Computed values

Cd₂ScPd₂ (C2/m) / HSE12 / volume of the unit cell (Z = 2) 180.2 Å³
BaSnO3 (Cmcm) / r2SCAN / unit cell volume 880.9 Å³ / number of atoms in the cell 60 / volume per atom 14.68 Å³
Ta₁₂Sb₃Se₂ (Cmmm) / r2SCAN / volume of the unit cell 709.2 Å³ / number of formula units Z 2
TaNi2In (Fm-3m) / HSE12s / cell volume V 227.7 Å³ / number of formula units Z 4